| Compound | Symmetry | System | Method | Critical temperature for disordering from a machine-learned interatomic potential's cluster expansion, scaled to density functional theory [K] | Complete disordering temperature (MLIP-based cluster expansion, scaled to DFT) [K] | Antisite fraction at 1000 K (MLIP cluster expansion scaled to DFT) [%] | DFT-scaled ordering energy (ML potential cluster expansion) [meV atom⁻¹] |
|---|---|---|---|---|---|---|---|
| CuGaGe2P4 | I-4, #82 | pair: Ga Ge | PET-MAD scaled to r2SCAN, in a cluster expansion on structures that the potential relaxed and DFT didn't | 734 | 1279 | 58.5 | 21 |